First-principles data

orthorhombic stannous sulfide in Pnma, uniaxial strain ∥ [010]: -2.25% by HSE → maximum distance from S to its first-shell neighbors 2.635 Å, strain averaged over the two transverse directions 1.199 %
tetragonal tantalum iron aluminum boride Ta2Fe5AlB2 in P4/mbm by r²SCAN → saturation magnetisation μ_0M_s 0.022 T, spin polarisation at the Fermi level -17 %
monoclinic calcium nickel fluoride CaNi2F6 in C2/m by GGA-PBEsol → E_onset (α = 10 μm⁻¹) 4.981 eV, reflectance at 589 nm 4.268 %, refractive index at 589 nm 1.510, 589 nm extinction coefficient 0.098, refractive index at 193 nm 1.611, 193 nm extinction coefficient 0.409
wurtzite zinc monoselenide, uniaxial strain ∥ [11-20]: -3% by DFT-LDA → electron band mass 0.09 mₑ [measured: unstrained ZnSe (cubic, F-43m): electron mass = 0.16 m_e]
a-As0.22Sb0.22Te0.32Se0.24 by r2SCAN+rVV10 (remark: a learned potential made the glass; this method failed its lab check; its conductivities tend to be low) → diffuson thermal conductivity (Allen-Feldman) at room temperature 0.141 W m⁻¹ K⁻¹, heat diffusivity at room temperature 0.112 mm²/s
a-Ga0.34In0.34Sn0.32O1.66 by r2SCAN with HSE06's shift (remark: a learned potential made the glass) → refractive index at 633 nm 2.049
AgV2Ga4 in I4/mmm by GGA-PBEsol → enthalpy of formation -0.08 eV/atom
gamma-CuTi, (001)-oriented surface by r²SCAN → surface energy γ 2.02 J/m2
triclinic Cs2SSe2Ti in P-1 by r2SCAN+rVV10 → electron band mass 13.00 mₑ
rhombohedral Al5As4In2P3 in R3m, +1% equibiaxial strain in (0001) by r²SCAN → out-of-plane strain ε⊥ for the (0001) orientation -0.505 %
tetragonal Ni-Pd-Bi compound Ni2Pd9Bi in P4/mmm by r²SCAN → net magnetic moment μ 0.33 μB per atom
hexagonal Zr-Cu-Sn compound ZrCuSn in P63mc by r²SCAN → bulk modulus K 112 GPa
tetragonal barium platinum silicide BaPtSi3 in I4mm, (100)-oriented surface, 11.0 Å thin film by DFT-LDA → density of states N(E) averaged over approximately EF ± 0.2 eV 0.428 states/eV per atom
K2SrNpTe4 in P2/m by r2SCAN+rVV10 → Np spin moment magnitude (with SOC) 3.12 μ_B
pseudowollastonite (monocalcium silicate) in C2/c, point defect Cl_{O}, frac. coords [0.15, 0.15, 0.19], Wyckoff symbol 8f by r2SCAN with HSE06 band edges → ZPL energy for hole capture by the -1 charge state 4.24 eV, Franck–Condon shift for hole capture at charge -1 2.08 eV, avg. phonon energy (h⁺ capture at q = -1) 61 meV, classical barrier for nonradiative hole capture in charge state -1 0.56 eV, PL band maximum ħω_max for radiative capture of a VBM hole in charge state -1 2.16 eV, FWHM at room temperature of the luminescence from hole capture by a centre of charge -1 0.92 eV
HfTa on amorphous ZrO2 by r²SCAN (remark: a learned potential made the glass) → Φm of the separated electrode 3.67 eV, work of adhesion Wad for rigid separation 4.20 J/m2
TlCu2O2 in Imma by r²SCAN → bulk modulus K 62 GPa
cubic zirconium rhodium arsenide ZrRhAs in F-43m by r²SCAN → single-crystal elastic constant C11 227 GPa, single-crystal elastic constant C12 126 GPa, single-crystal elastic constant C44 74.4 GPa
orthorhombic barium indium osmium oxide Ba3In2OsO9 in Immm by r²SCAN → N(EF) including spin-orbit coupling 0.17 per eV per atom
CaCu5-type Cu5Sr, (10-10)-oriented surface by r²SCAN → surface energy γ 1.08 J/m2
tetragonal yttrium ruthenium phosphide YRu2P2 in I4/mmm by r²SCAN → calculated bandgap energy 0.00 eV
tetragonal Fe-Mn-Pt compound FeMn2Pt in P4/mmm by GGA-PBEsol (remark: doubtful) → density of states N(E) averaged over approximately EF ± 0.2 eV 1.258 states/eV per atom, mean magnitude of the group velocity on the Fermi surface 2.598 10⁵ m/s, degree of spin polarisation around EF 26.70 %, shear modulus (VRH average) 152.7 GPa, E_Hill 367.9 GPa, C11 327.8 GPa
tetragonal hafnium niobium oxide HfNbO4 in I41md by r²SCAN → energy separation to the next valence band of the same spin 0.08 eV
HgGa2Te2 in P-6m2 by r2SCAN+rVV10 → V/N 31.3 A^3/atom
tetragonal cesium silver bromide Cs5AgBr4 in I4/mmm by r2SCAN+rVV10 → distance to the convex hull 84 meV/atom, cohesive energy per atom 2.86 eV/atom, mass per unit volume 3.79 g cm⁻³
monoclinic potassium lithium vanadium oxide K2LiVO4 in C2/m by r²SCAN → single-crystal elastic constant C44 10.3 GPa, single-crystal elastic constant C55 31.5 GPa, single-crystal elastic constant C66 25.6 GPa, single-crystal elastic constant C15 -2.9 GPa, single-crystal elastic constant C25 -2.4 GPa, single-crystal elastic constant C35 -0.5 GPa
SrDyAuSe3 in Pnma by r2SCAN+rVV10 → enthalpy of formation -1.70 eV/atom
hexagonal lanthanum germanide La5Ge3 in P63/mcm by r2SCAN+rVV10 → enthalpy of formation -0.82 eV/atom
monoclinic hafnium tantalum telluride Hf2TaTe6 in C2/m by r2SCAN+D3(BJ) → average spacing between adjacent layers 6.971 Å
rhombohedral mercury zirconium sulfide HgZr4S8 in R-3m by r2SCAN+rVV10 → V/N 28.6 A^3/atom
monoclinic scandium americium tantalum oxide ScAm2TaO6 in P21/c by HSE → calculated minimum direct band gap 1.30 eV
tetragonal Cu-Au-Ag-In compound CuAuAgIn in P42/mmc, cell parameters taken from PdAuAgIn by r2SCAN+SOC → density of states N(E) averaged over approximately EF ± 0.2 eV 0.305 states/eV per atom